Simulation summary

[DFT (r2SCAN)] Eu4MgZn3Ge4 [Imm2] (remark: another spin order may be lower): net magnetic moment = 28.02 μB per formula unit
[DFT (r2SCAN)] DyMgPdAg [F-43m] (remark: 4f moments left out): total magnetic moment = 0.00 μB per formula unit
[vdW-DF-C09] Co2NiAl [Fm-3m] (remark: another spin order may be lower): total spin moment = 2.21 μB/formula unit
[DFT (r2SCAN)] BaCrS2 [P4/nmm] (remark: other calculations of this phase find no net moment): magnetic moment = 4.0 μB per formula unit
[DFT (r2SCAN)] Sr8YNi [R-3m]: total magnetic moment = 0.1 μB per formula unit
[DFT (r2SCAN)] Co2Pd3 [R-3m]: net magnetic moment = 4.79 μB/formula unit
[AM05] TaHf4VC3 [P3m1]: magnetic moment = 0.01 μB per formula unit
[hybrid DFT (HSE06)] GaZrF5 [P4mm]: magnetic moment = 0.00 μB/formula unit
[DFT (r2SCAN)] LiBeN [Pnma]: total magnetic moment per formula unit = 0.00 μ_B
[AM05] monoclinic Fe4Al13: net moment = 0.00 μB/formula unit
[DFT (r2SCAN)] Ba4InSbO8 [Cmmm]: magnetic moment = 0.00 μB/formula unit
[DFT (r2SCAN)] SmHfN2Cl [P3m1] (remark: 4f moments left out): net magnetisation = 0.00 μB per formula unit
[LDA (VWN)] MnSe [P6_3/mmc]: total magnetic moment = 0.00 μB/formula unit
[PBE+U] BiCrMoO6 [P4_2nm] (remark: another spin order may be lower): magnetic moment = 3.00 μB per formula unit
[DFT (r2SCAN)] InZrCl4F [C2/m]: magnetic moment = 0.00 μB per formula unit
[r²SCAN+rVV10] wurtzite BeSe: net moment per formula unit = 0.00 μB
[DFT (r2SCAN)] VRh3Ge2 [P2_1/m]: total spin moment = 0.00 μB/formula unit
[DFT (r2SCAN)] Cd2ZnS3 [Imm2]: magnetic moment = 0.00 μB per formula unit
[DFT (r2SCAN)] Sc9In3O2 [P-3m1]: total spin moment = 3.75 μB/formula unit
[DFT (r2SCAN)] Heusler Zr2TiAl: total spin moment per formula unit = 2.50 μB
[r²SCAN+rVV10] RuAuBe2 [Fm-3m]: total spin moment per formula unit = 0.00 μB
[r²SCAN+rVV10] La3S4 [I-43d]: total magnetic moment per formula unit = 0.00 μ_B
[r²SCAN+rVV10] Li2SnTe2 [Pnma]: total magnetic moment per formula unit = 0.00 μ_B
[hybrid DFT (HSE06)] ZnTiMoO6 [R3]: magnetic moment = 0.00 μB/formula unit